First-principles data

Within r2SCAN, Li2YIn in Fm-3m is found to have an energy above hull of 0.0 meV/atom, a cohesive energy of 2.80 eV/atom, a states at Fermi level of 0.22 per eV per atom, an unenhanced Sommerfeld coefficient of 2.04 mJ/(mol K²) and a density of 4.51 g/cm³.
Within r²SCAN+rVV10, CaBr₂·6H₂O in P321 is found to have an isochoric heat capacity (50 K) of 67 J/(mol K), an isochoric heat capacity (100 K) of 145 J/(mol K), an isochoric heat capacity (200 K) of 246 J/(mol K), an isochoric heat capacity (298 K) of 298 J/(mol K), an isochoric heat capacity (600 K) of 368 J/(mol K) and an isochoric heat capacity (1000 K) of 414 J/(mol K).
Hf₈MoPt₂ in C2/m was studied in r2SCAN, where its energy above hull equals 81 meV/atom, its cohesive energy equals 6.58 eV/atom, its states at Fermi level equals 0.57 per eV per atom, its unenhanced Sommerfeld coefficient equals 14.6 mJ/(mol K²), its density equals 14.03 g/cm³ and its formation energy with spin-orbit coupling equals -0.413 eV/atom.
Within r²SCAN, harmonic, at constant volume, CaAl2O4 in P21/m is found to have a harmonic heat capacity at 298 K by r2SCAN of 119.7 J/(mol K). Experiment gives CaAl2O4 (P21/c) a heat capacity of 118 J/(mol K) (powder, 298 K, adiabatic calorimetry).
Within PBEsol+DMFT at 600 K with a fixed double counting, Ti₄BeN₂ in Cmcm is found to have a magnetic ions' share of the states at the poorer edge of the gap by DMFT, taken as 0 if there is no gap or a wide band sets it of 0.00 % and an electronic heat capacity coefficient by DMFT of 7.42 mJ/(mol K²).
YMn₂Pd₈ in C2/m was studied in r2SCAN, where its energy above hull equals 48 meV/atom, its cohesive energy equals 4.47 eV/atom, its states at Fermi level equals 0.32 per eV per atom, its unenhanced Sommerfeld coefficient equals 8.4 mJ/(mol K²) and its density equals 10.03 g/cm³.
V₂Fe₃Ni₃ in Pmmm was studied in PBEsol+DMFT, where its electronic heat capacity coefficient γ equals 61.080 mJ/(mol K²).
Within PBEsol+DMFT, γ-nickel (Ni) is found to have an electronic heat capacity coefficient γ of 21.97 mJ/(mol K²). Experimentally, it has a Sommerfeld coefficient of 7.02 mJ/(mol K²) (low-temperature specific heat).
Ca₂PtZn₄Ge₃ in P-4m2 was studied in r2SCAN, where its energy above hull equals 65 meV/atom, its cohesive energy equals 3.21 eV/atom, its states at Fermi level equals 0.27 per eV per atom, its unenhanced Sommerfeld coefficient equals 6.5 mJ/(mol K²), its density equals 6.76 g/cm³ and its formation energy with spin-orbit coupling equals -0.467 eV/atom.
Within r2SCAN, magnesium hexafluorosilicate (MgSiF6) in R-3 is found to have a vibrational entropy (50 K) of 7.2 J/(mol K), a vibrational entropy (100 K) of 31.2 J/(mol K), a vibrational entropy (200 K) of 88.0 J/(mol K), a vibrational entropy (298 K) of 140.0 J/(mol K), a vibrational entropy (600 K) of 256.8 J/(mol K) and a vibrational entropy (1000 K) of 352.8 J/(mol K).
AcMnOsGe₂ in I-4m2 was studied in r2SCAN, where its energy above hull equals 27 meV/atom, its cohesive energy equals 5.03 eV/atom, its states at Fermi level equals 0.34 per eV per atom, its unenhanced Sommerfeld coefficient equals 4.00 mJ/(mol K²), its density equals 10.26 g/cm³ and its formation energy with spin-orbit coupling equals -0.500 eV/atom.
Within r2SCAN, YAl₂N₃ in Cmc2₁ is found to have an isochoric heat capacity (50 K) of 10.2 J/(mol K), an isochoric heat capacity (100 K) of 30.6 J/(mol K), an isochoric heat capacity (200 K) of 72.6 J/(mol K), an isochoric heat capacity (298 K) of 100.8 J/(mol K), an isochoric heat capacity (600 K) of 133.8 J/(mol K) and an isochoric heat capacity (1000 K) of 143.4 J/(mol K).
Cs₂Ag₂ThSe₄ in C2/m was studied in r²SCAN+rVV10, where its isochoric heat capacity (50 K) equals 124.2 J/(mol K), its isochoric heat capacity (100 K) equals 186.3 J/(mol K), its isochoric heat capacity (200 K) equals 213.3 J/(mol K), its isochoric heat capacity (298 K) equals 219.6 J/(mol K), its isochoric heat capacity (600 K) equals 223.2 J/(mol K) and its isochoric heat capacity (1000 K) equals 224.1 J/(mol K).
ordered CoGa₀.₂Al₀.₈ in P4/mmm was studied in PBEsol+DMFT, where its electronic heat capacity coefficient γ equals 2.068 mJ/(mol K²).
Ho2O2S in P-3m1 was studied in r2SCAN, where its isochoric heat capacity (50 K) equals 20.5 J/(mol K), its isochoric heat capacity (100 K) equals 51.5 J/(mol K), its isochoric heat capacity (200 K) equals 88.5 J/(mol K), its isochoric heat capacity (298 K) equals 105.0 J/(mol K), its isochoric heat capacity (600 K) equals 119.0 J/(mol K) and its isochoric heat capacity (1000 K) equals 122.5 J/(mol K).
Au₃In:Ga (2 Ga_In per 6 In sites) was studied in r2SCAN, where its volume change on forming from the elements equals -5.30 %, its heat of formation equals -0.111 eV/atom and its energy above competing phases equals 0.021 eV/atom.